Computed values

When ordered PbSe0.5Te0.5 [R-3m] (-3% isotropic strain within the (0001) plane) is calculated with optB88-vdW, the elastic strain energy is 12.35 meV/atom and the half-trace of the in-plane stress tensor (compression negative) is -2.006 GPa.
We ran hybrid DFT (HSE06) on Mg2AlB6 [Pbam] and found that its calculated electronic band gap is 0.00 eV.
When La2Fe2O7 [Fd-3m] is calculated with DFT (r2SCAN), the cell volume per atom is 12.6 Å³/atom.
We ran r2SCAN+rVV10 on ScAlSe3 [Cmc21] and found that its ρ is 4.12 g/cm³ and its cohesion energy is 4.69 eV atom⁻¹.
When In11S16 [P-4m2] is calculated with DFT (r2SCAN), the maximum ρλ over the transport axes is 93.5 ×10⁻¹⁶ Ω m².
When Lu(SeO3)F [P21/c] is calculated with DFT (r2SCAN), the average Bader charge of Lu is 2.32 e, the average Bader charge of Se is 2.12 e, the average Bader charge of O is -1.21 e and the average Bader charge of F is -0.80 e.
When BaMn(PO4)2 [P-3] is calculated with r2SCAN+U, the number of electrons in occupied 5p states per Ba atom is 6.0, the occupied Ba 5p band center relative to the valence band maximum is -9.97 eV, the number of electrons in occupied 3d states per Mn atom is 4.7, the occupied Mn 3d band center relative to the valence band maximum is -4.11 eV, the number of electrons in occupied 3p states per P atom is 1.0 and the occupied P 3p band center relative to the valence band maximum is -4.85 eV.
When TiRuAl2 [F-43m] (+2.25% isotropic strain within the (111) plane) is calculated with GLLB-SC, the calculated electronic band gap is 0.67 eV.
When sulfur incorporated on the phosphorus sublattice in Ag3Sn2Si3P6 [I-43m] is calculated with r2SCAN with HSE06 band edges, the ZPL for capture of a valence-band hole (initial charge state 0) is 0.31 eV, the Franck-Condon shift d_FC for capture of a hole by a center of charge 0 is 0.08 eV, the vertical emission energy for radiative hole capture by the 0 state is 0.23 eV and the emission bandwidth at 300 K for hole capture by a center of charge 0 is 0.15 eV.
We ran hybrid DFT (HSE06) on an interstitial hydrogen atom in Rb2NaHoF6 [I4/m] (remark: 4f levels left out) and found that its charge-state transition level (+1/-1) referenced to the VBM is 6.27 eV and its charge-state transition level (+1/-1) under the CBM is 2.62 eV.
When LaVO4 [I41/a] is calculated with PET-OMat-S+D3(BJ) (machine-learned potential), the κ_l,avg (300 K) is 4.902 W/mK and the mean κ_lat of the monoisotopic crystal at T = 300 K is 4.905 W/mK.
We ran DFT (r2SCAN) on CrB-type TaB and found that its net spin moment is 0.00 Bohr magnetons per atom.
When the (100) surface of Y3Ni2Zn9 [Immm] (no spin) is calculated with DFT (r2SCAN), the surface energy is 1.34 J/m2.
When Gd3GaN [Pm-3m] is calculated with DFT (r2SCAN), the calculated electronic band gap is 0.00 eV.
We ran Boltzmann equation in PET-OMat, on a structure that the potential relaxed and DFT didn't on α-MnMoO4 [C2/m] (temperature: 300) (remark: without scattering by spins) and found that its average phonon thermal conductivity at 300 K from Boltzmann transport with an ML potential is 1.35 W/mK, its lattice thermal conductivity along the most conductive direction at 300 K from the Boltzmann transport equation with a machine-learned potential is 1.44 W/mK, its Boltzmann-transport lattice thermal conductivity κ_l along the poorest-conducting direction at 300 K from a machine-learned force field is 1.20 W/mK, its ratio of κ_L along the most conductive direction to that along the least conductive at 300 K (Boltzmann transport, ML interatomic potential) is 1.21, its average lattice thermal conductivity without isotope scattering at 300 K from the Boltzmann transport equation with a machine-learned interatomic potential is 1.35 W/mK and its κ_L along a at 300 K (MLIP, BTE) is 1.41 W/mK.
We ran hybrid DFT (HSE06) on CoPdNi2 [R3m] and found that its net spin moment is 1.01 Bohr magnetons per atom.
We ran DFT (r2SCAN) on InAlBP3 [P3m1] and found that its formation energy from the elements is -0.18 eV atom⁻¹.
We ran r2SCAN+U on MgTi3V5O16 [P1] and found that its net spin moment is 0.28 Bohr magnetons per atom.
We ran DFT (r2SCAN) on Ba2YAlO5 [P21/c] (at 600 kelvin) and found that its force from third-order IFCs as % of that from second-order IFCs at classical thermal displacements is 21, its percentage contribution of four-phonon processes to the scattering of heat-carrying phonons is 20 and its percentage of lattice thermal conductivity from wave-like tunnelling is 46.
When tin incorporated on the antimony sublattice in Ba4TiSb4 [P42/nmc] is calculated with r2SCAN+rVV10 with HSE06 band edges, the number of unpaired electrons in the 0 charge state is 1 and the number of unpaired electrons in the -1 charge state is 0.00.
When CdZnNi2Pt2O8 [C2221] is calculated with r2SCAN+U, the largest atomic magnetic moment is 1.68 Bohr magnetons, the magnetic polarization J is 0.00 T and the FM stabilisation energy against the most favourable competing order is -2 meV per magnetic atom.
When AgW(PO4)2 [C2/m] is calculated with r2SCAN+U and HSE06, the highest polar longitudinal optical phonon frequency is 1283 cm⁻¹.
When C11H12Cl2N2S2 [Fdd2] is calculated with r2SCAN+rVV10, the S quadrupolar coupling magnitude is 34.6 MHz, the max. NQR freq. (S) is 19.5 MHz, the main component V_zz of the EFG tensor at Cl is 2.62 ×10²¹ V/m², the EFG asymmetry (Cl) is 0.47, the Cl quadrupolar coupling magnitude is 5.17 MHz and the max. NQR freq. (Cl) is 2.68 MHz.
When a magnesium interstitial in Mg5ZnO6 [C2/m] is calculated with hybrid DFT (HSE06) (remark: further charges may be stable), the charge-state transition level (+2/+1) referenced to the VBM is 4.80 eV, the charge-state transition level (+2/+1) under the CBM is 0.70 eV, the charge-state transition level (+1/0) referenced to the VBM is 4.98 eV and the charge-state transition level (+1/0) under the CBM is 0.52 eV.
When KTlI2 [R3m] is calculated with AFQMC, the cohesion energy is 2.708 eV atom⁻¹.
We ran r2SCAN+rVV10 on (H3O)In(HPO3)2 [P63mc] and found that its formation energy from the elements is -1.53 eV atom⁻¹.
We ran DFT (r2SCAN) on Rh2CuAl3 [P4/mmm] and found that its C11 is 303 GPa, its C12 is 126 GPa, its C13 is 136 GPa, its C33 is 262 GPa, its C44 is 121 GPa and its C66 is 116 GPa.
We ran DFT (r2SCAN) on Ba3Hf3Si2O13 [P-62m] and found that its conduction-band density of states effective mass is 3.68 m_0, its hole density-of-states effective mass is 11.74 m_0, its minimum energy separation to the next conduction band for states near the CBM is 0.21 eV, its lightest principal electron mass is 0.54 m_0, its effective electron mass m_n* in the direction of largest mass is 7.86 m_0 and its absolute CBM offset between spin channels is 0.00 eV.
We ran hybrid DFT (HSE06) on Pt2Ni (100) [I4/mmm] (thickness t = 6.8 Å) (remark: doubtful: it includes the strain energy of another functional's geometry) and found that its surface energy is 1.90 J/m2.
We ran r2SCAN+U on FeTiMoO6 [P42nm] and found that its electron effective mass for density of states calculations is 2.8 m_0, its effective conduction band density of states (300 K) is 1.2e+20 cm^-3, its splitting between the lowest CB and the next like-spin CB is 0.02 eV, its m_h is 15 m_0, its valence band DOS mass is 19 m_0 and its effective density of states in the valence band at 300 K is 2e+21 cm^-3.
We ran hybrid DFT (HSE06) on Ba2Cu2STeSe [Cm] (under biaxial strain of +2% in the (001) plane, other dimensions fixed) and found that its calculated electronic band gap is 1.85 eV.
When Rb2CeAcS4 [P2/m] is calculated with r2SCAN+rVV10, the calculated lowest direct bandgap is 0.96 eV and the calculated E_g^SOC is 0.90 eV.